DFT results

[TPSS] Ba₂ScBiO₆ (space group Fm3̄m): volume of the conventional unit cell (40 atoms) = 597.9 Å³, volume per atom = 14.95 Å³